{"formula": "LuSBr", "sg": "Pmmn", "xc": "optB86b-vdW", "formation energy from the elements [eV/atom]": -2.01}
{"formula": "Rb3LuGe3O9", "sg": "P2_12_12_1", "xc": "DFT (r2SCAN)", "high-frequency relative permittivity": 2.74, "lowest optical phonon frequency ω_opt(Γ) [1/cm]": 28, "maximum zone-center phonon frequency with LO-TO splitting [1/cm]": 925}
{"formula": "Li2SrHg", "sg": "Fm-3m", "xc": "DFT (r2SCAN)", "density ρ [g/cc]": 5.23, "energy relative to competing phases [meV atom⁻¹]": 118, "cohesive energy per atom [eV/atom]": 1.54, "DOS at the Fermi level [per eV per atom]": 0.80}
{"formula": "Lu2ThS4", "sg": "Cmmm", "xc": "DFT (r2SCAN)", "formation energy from the elements [eV/atom]": -2.11}
{"formula": "La6YTh", "sg": "Fm-3m", "xc": "isotropic Eliashberg theory in r2SCAN", "r2SCAN-based critical temperature within the isotropic Migdal–Eliashberg formalism [K]": 12.7}
{"formula": "Sr2GeReO6", "sg": "Fm-3m", "xc": "DFT (r2SCAN)", "volume per atom [Å3/atom]": 11.9}
{"formula": "hexagonal lanthana", "xc": "DFT-PBEsol", "remark": "doubtful", "electron band mass [mₑ]": 1.26}
{"formula": "Tl2Mn(SeO3)2", "sg": "R-3m", "xc": "DFT (r2SCAN)", "calculated minimum direct energy gap [eV]": 2.32}
{"formula": "vacancy-ordered double perovskite cesium tin(IV) chloride", "sg": "Fm-3m", "case": "at 3 GPa", "xc": "DFT-PBEsol", "softest optical mode frequency at q = 0 (negative if unstable) [1/cm]": 61.81, "average lattice thermal conductivity at 300 K [W/(m K)]": 1.056, "isotopically pure lattice thermal conductivity κ_pure at 300 K, averaged over x, y and z [W/(m K)]": 1.064}
{"formula": "PtGa2Te4", "sg": "I4/m", "xc": "DD-r2SCANH with spin-orbit coupling", "calculated energy band gap [eV]": 0.90}
{"formula": "MoRu2Al", "sg": "Fm-3m", "xc": "DFT (r2SCAN)", "incompressibility [GPa]": 262}
{"formula": "βII-lithium manganese silicate", "case": "double counting: following, kelvin: 600", "xc": "PBEsol+DMFT at 600 K, paramagnetic", "calculated energy gap of the paramagnetic state from dynamical mean-field theory [eV]": 5.1, "largest screened local moment along one axis from paramagnetic DMFT [μB]": 4.8, "largest DMFT instantaneous local moment m_inst along the spin quantisation axis [μB]": 4.86}
{"formula": "titanium monotelluride", "sg": "P-6m2", "xc": "DFT (r2SCAN)", "density ρ [g/cc]": 6.86, "cohesive energy per atom [eV/atom]": 4.19, "DOS at the Fermi level [per eV per atom]": 0.248}
{"formula": "BaGdSb", "sg": "I4/mmm", "xc": "DFT (r2SCAN)", "magnetization M [μB/atom]": 2.75}
{"formula": "Mo3S4Se2", "sg": "Cm", "case": "2D sheet, 2L", "xc": "PET-OMAD-S+D3(BJ) (machine-learned potential)", "cleavage energy Ecl [J/m2]": 0.93}
{"formula": "potassium ferrite", "sg": "Pnma", "xc": "r2SCAN+U", "density ρ [g/cc]": 3.21}
{"formula": "Se8S", "sg": "P1", "xc": "PBEsol+D3", "directionally averaged hole effective mass (harmonic mean) [mₑ]": 0.241}
{"formula": "CaBiH", "sg": "P4/nmm", "xc": "DFT (r2SCAN)", "density ρ [g/cc]": 6.17, "cohesive energy per atom [eV/atom]": 2.82, "DOS at the Fermi level [per eV per atom]": 0.17}
{"formula": "Ba4SbTe2F7", "sg": "R3m", "xc": "HSE06 with spin-orbit coupling", "HSE06 spin splitting at the conduction band minimum [meV]": 36, "energy gap Eg from the HSE06 hybrid functional with spin–orbit interaction [eV]": 1.15, "HSE06 spin splitting at the valence band maximum [meV]": 133, "αR (CBM, HSE06) [eV Å]": 0.90, "difference between the minimum direct gap and the fundamental gap (HSE06+SOC) [eV]": 0.47, "valley splitting at the valence band maximum (HSE06) [meV]": 133}
{"formula": "Y2Co15Ni2", "sg": "C2/m", "xc": "DFT (r2SCAN)", "magnetization M [μB/atom]": 1.39}
{"formula": "LiMgCdIn", "sg": "I-4m2", "xc": "DFT (r2SCAN)", "volume per atom [Å3/atom]": 20.6}
{"formula": "B2 YZn", "case": "uniaxially strained by +3% along [001], zero transverse strain", "observed": "unstrained YZn (β' (ordered beta-brass type), Pm-3m): resistivity = 30 μΩ cm (single crystal, 298 K, approximate value)", "xc": "DFT-PBEsol", "phonon contribution to the basal-plane electrical resistivity at 300 K [μΩ·cm]": 69.89, "ρc (phonon-limited, 300 K) [μΩ·cm]": 53.00, "λe-ph": 0.716, "electron MFP at 300 K [nm]": 2.040, "softest optical mode frequency at q = 0 (negative if unstable) [1/cm]": 138.2}
{"formula": "Mn3IrN", "sg": "P-4m2", "xc": "DFT-PBE", "max. atomic moment [μB]": 2.36, "magnetic polarization J [T]": 0.00, "magnitude of the spin polarization at the Fermi level [%]": 0.0, "energy advantage of parallel spin alignment over the best alternative arrangement [meV per magnetic atom]": -252}
{"formula": "Li2IrH7", "sg": "P-42m", "xc": "r2SCAN+D4", "volume per atom [Å3/atom]": 8.2}